## Al2GaP3 [C2/m]
GGA-PBEsol results
cell volume: 194.2 Å³
number of atoms in the cell: 12

## WTiS2Se2 [P-6m2]
HSE06+D3(BJ) results
cell volume V: 111.0 Å³
number of formula units Z: 1

## Ni7PtGa16S32 [C2/m]
r2SCAN+rVV10 results
unit-cell volume: 2187 Å³
number of atoms in the cell: 112

## GaAlAsSb [P2/m]
MS0 results
volume of the unit cell (8 atoms): 214.1 Å³

## Y2Ge2Bi [P4/mbm]
r²SCAN results
unit cell volume (10 atoms): 242.8 Å³

## lanthanum hexaboride [Pm-3m]
vdW-DF3-opt2 results
cell volume: 70.91 Å³
number of formula units Z: 1

## BaSrRuO4 [I4mm]
GGA-PBEsol results
cell volume (Z = 2): 197.3 Å³

## Hf4TeSe3H4I4 [R3m]
HSE06+D3 results
unit cell volume (hexagonal axes, 48 atoms): 1009 Å³

## CdGa4Sb4Se [R3m]
GGA-PBEsol results
unit cell volume (hexagonal axes, 30 atoms): 854.5 Å³

## Lu2Pd2PBiO2 [P4mm]
r²SCAN results
cell volume (8 atoms): 143.7 Å³
volume per atom: 17.96 Å³

## Tb2NiIr [P21/m]
r²SCAN results
unit cell volume: 165.8 Å³
number of atoms in the cell: 8

## La3MgAlS7 [P63]
r²SCAN results
volume of the conventional unit cell: 556.3 Å³
number of formula units Z: 2